Simulation summary

Calculations on the strontium calcium lead telluride Sr₂CaPbTe₄ [#10] with r²SCAN yield a lowest optical phonon at the zone centre (negative if imaginary) of 41.11 cm⁻¹, a mean electronic relative permittivity of 7.013 and a long-wavelength refractive index (mean over directions) of 2.648.
Calculations on HfO₂(210) (Pca2₁) on GeO₂(101̄0) (P3₁21) with r²SCAN+rVV10 with HSE06 band edges yield a valence offset (film less substrate) of 0.704 eV and a conduction offset (film less substrate) of 1.31 eV.
With AMSET without the carriers' screening of phonons (r²SCAN's bands fitted to HSE06's, with spin-orbit coupling), we obtain for the strontium tin telluride SrSn₄Te₅ [#79] (temperature: 600, bands: hse06, carriers: holes, doping: 19) a Seebeck coefficient with 10¹⁹ holes per cm³ at 600 K by AMSET of 383 μV/K, a peak power factor with holes at 600 K by AMSET of 38.1 μW/(cm K²), a peak power factor with holes at 600 K by AMSET along the best axis of 50.0 μW/(cm K²), a ratio of the best axis's peak power factor with holes at 600 K by AMSET to the worst axis's at that doping of 1.6 and a peak figure of merit with holes at 600 K for an assumed lattice of 1.29.
Calculations on Bi₂TeO₆ [#14] with r²SCAN yield an isochoric specific heat at 298 K of 0.271 J/(g K).
With HSE, we obtain for Ni₂O(SO₄) [#141] an energy of formation of -1.43 eV/atom.
With r²SCAN, we obtain for VRhIrZn [Pmm2] (remark: metallic, and in good metals electrons carry most of the heat) a bulk over shear modulus of 2.62, a longitudinal sound speed of 5.29 km/s, a transverse sound speed of 2.66 km/s, a mean sound speed of 2.98 km/s, a Debye temperature of 373 K and a minimum lattice thermal conductivity of 1.0 W/(m K).
With GGA-PBEsol, we obtain for NaAlAsH [P63mc] (at 12 GPa) a lowest optical phonon at the zone centre (negative if imaginary) of 93.26 cm⁻¹, a mean electronic relative permittivity of 7.307, a long-wavelength refractive index (mean over directions) of 2.703 and a birefringence (extraordinary less ordinary index) of -0.377.
With GGA-PBEsol, we obtain for the Mn-Fe-Pt-Ni compound MnFe₃PtNi [#25] (at p = 7.5 GPa) (remark: doubtful) a longest distance from Pt to its first shell of neighbours of 2.583 Å and a change in volume of -3.395 %.
With r²SCAN, we obtain for TiCuIn [P63/mmc] a quadrupole coupling size (Cu) of 7.26 MHz, a highest NQR line (Cu) of 3.64 MHz, a field gradient Vzz (In) of 13.5 ×10²¹ V/m², a field gradient's asymmetry (In) of 0.01, a quadrupole coupling size (In) of 252 MHz and a highest NQR line (In) of 42.0 MHz.
Calculations on the Hf-Pt-Zn compound Hf₂Pt₃Zn [#99] with r²SCAN yield a net moment of 0.00 μB/atom.
Calculations on HfNI [R-3m] with r²SCAN+rVV10 yield an energy above hull of 40 meV/atom, a cohesive energy of 5.95 eV/atom, a density of 8.58 g/cm³ and a formation energy with spin-orbit coupling of -1.626 eV/atom.
Calculations on Rb₄At₃Br [#65] with r²SCAN shifted to the HSE06 gap + SOC yield an onset of direct absorption at 1 per μm of 3.27 eV, a calculated onset above band gap of 0.07 eV, an onset of direct absorption at 10 per μm of 4.70 eV, a direct absorption at 589 nm of 0.00 per μm and an efficiency of an ideal solar cell 0.5 μm thick by direct absorption of 2.4 %.
Calculations on the nickel tin telluride NiSnTe [#31] with r²SCAN yield a volume of 21.6 Å³/atom.
With r²SCAN, we obtain for the Ti-Au-Ga compound Ti₅AuGa₄ [#123] a log moment slope with log volume of 3.47 and a hydrostatic bulk modulus of 129 GPa.
Calculations on the boron vacancy paired with carbon substituting for boron in zincblende boron nitride with HSE yield a transition level above valence band (+1/0) of 1.13 eV, a transition level below conduction band (+1/0) of 4.66 eV, a transition level above valence band (0/-1) of 2.29 eV, a transition level below conduction band (0/-1) of 3.50 eV, a transition level above valence band (-1/-2) of 3.00 eV and a transition level below conduction band (-1/-2) of 2.79 eV.
With r²SCAN, we obtain for the lanthanum bismuth titanium oxide La₂Bi₂Ti₂O₃ [#139] a volume of 20.3 Å³/atom.
With r²SCAN, we obtain for the Sc-Zr-Al compound Sc₄ZrAl₅ [#123] a reflectance (450 nm) of 55 %, a reflectance (550 nm) of 60 %, a reflectance (633 nm) of 61 % and a reflectance (650 nm) of 61 %.
With r²SCAN+rVV10, we obtain for a-Te₈₂Se₁₀Sb₈ (remark: a learned potential made the glass; this method failed its lab check; its conductivities tend to be low) a Allen-Feldman thermal conductivity (600 K) of 0.151 W/(m K).
With r²SCAN, we obtain for Ga₁₁O₁₅N [#1] an electrons per atom (filled shells, Ga 4s) of 0.5, a band centre from the valence band top (filled shells, Ga 4s) of -6.10 eV, an electrons per atom (filled shells, Ga 4p) of 0.8, a band centre from the valence band top (filled shells, Ga 4p) of -3.98 eV, an electrons per atom (filled shells, O 2p) of 4.9 and a band centre from the valence band top (filled shells, O 2p) of -3.02 eV.
Calculations on the lanthanum nickel aluminum silicide La₃NiAl₃Si₂ [#189] with r²SCAN yield an electrons per atom (filled shells, La 5d) of 2.3, a band centre from the Fermi level (filled shells, La 5d) of -2.39 eV, an electrons per atom (filled shells, La 4f) of 0.2, a band centre from the Fermi level (filled shells, La 4f) of -1.72 eV, an electrons per atom (filled shells, Ni 3d) of 8.8 and a band centre from the Fermi level (filled shells, Ni 3d) of -2.06 eV.
With r²SCAN+rVV10, we obtain for C7H3BaNO4 [C2/c] an energy above hull of 190 meV/atom, a cohesive energy of 5.80 eV/atom and a density of 2.78 g/cm³.
With r²SCAN+U, we obtain for the lithium lanthanum tungsten oxide LiLa₂WO₆ [#14] a distance to the next valence band of its spin of 2.41 eV.
Calculations on the calcium nickel oxide CaNiO₃ [#186] with r²SCAN and r²SCAN+U yield a largest electrons' part of the Pockels coefficient of 0.87 pm/V.
With r²SCAN+rVV10, we obtain for RbKUS4 [Cmcm] a field gradient Vzz (Rb) of -0.96 ×10²¹ V/m², a field gradient's asymmetry (Rb) of 0.15, a quadrupole coupling size (Rb) of 3.11 MHz, a highest NQR line (Rb) of 1.56 MHz, a field gradient Vzz (K) of -0.39 ×10²¹ V/m² and a field gradient's asymmetry (K) of 0.12.
With HSE06, as a correction to r²SCAN, we obtain for the (010) surface of SrTh(BO₃)₂ [#31] (against: GaN) (remark: about 2.1 eV more on a face of like energy) a surface ionisation energy by HSE06 of 4.23 eV and a surface electron affinity by HSE06 of -2.37 eV.
With r²SCAN, we obtain for the Fe-Pt-Ag compound Fe₄Pt₅Ag [#123] a width of hyperbolic range of 0.00 eV and a mean interband ε2 from 800 to 2500 nm of 25.
Calculations on AgGe₅Te₆ [#12] with r²SCAN+rVV10 yield an interband ε2 (0.5 eV) of 40, an interband ε2 (0.75 eV) of 15, an interband ε2 (1 eV) of 48, an interband ε2 (1.25 eV) of 71, an interband ε2 (1.5 eV) of 69 and an interband ε2 (2 eV) of 44.
Calculations on the Pd-Co-Sn compound PdCo₆Sn₄ [#156] with PET-OMat-S (machine-learned potential) yield a lowest optical phonon at the zone centre (negative if imaginary) of 52.28 cm⁻¹.
With PET-OMat-S+D3(BJ) (machine-learned potential), we obtain for In₂Al₄Se₃S₃ [#8] a bulk modulus of 23 GPa.
Calculations on free holes in zinc monoxide [#216] with r²SCAN + SOC (remark: The undoped crystal's own electrons and holes change the coefficient by 10 μV/K or more up to 10¹⁸ per cm³ at 900 K, and the second set's often at heavier doping and lower temperature too. Those values hang on the gap, and on giving electrons and holes the same relaxation time. r2SCAN usually makes a gap too narrow. HSE06 gives these bands a gap of 2.39 eV) yield a Seebeck coefficient at 300 K (doping 1e+18 per cm³) of 662 μV/K, a Seebeck coefficient at 300 K (doping 1e+19 per cm³) of 465 μV/K, a Seebeck coefficient at 300 K (doping 1e+20 per cm³) of 275 μV/K and a Seebeck coefficient at 300 K (doping 1e+21 per cm³) of 111 μV/K.
Calculations on the calcium technetium chloride CaTcCl₆ [#12] with r²SCAN+rVV10 yield a calculated band gap of 1.98 eV.
Calculations on elpasolite Cs₂KGaF₆ with r²SCAN yield a mean electron mass of 0.49 m_e.